First-principles data

| formula | symmetry | theory | remark | result |
|---|---|---|---|---|
| TiTa₃C₄ | No. 139 | DFT (PBEsol) | - | phonon-limited resistivity at 300 K 14.6 μΩ cm |
| NiAgCs₃O₃ | No. 107 | r2SCAN meta-GGA | - | net moment 0.00 μB/atom |
| TiMnBr₄ | No. 164 | r2SCAN+rVV10 | - | density 4.46 g/cm³; energy above competing phases 0 meV/atom; cohesive energy 3.68 eV/atom |
| Ba3Ca3GaBiO2 | P-4m2 | revPBE+D3(BJ) | doubtful | density of states within about 0.2 eV of the Fermi level 0.199 states/eV per atom |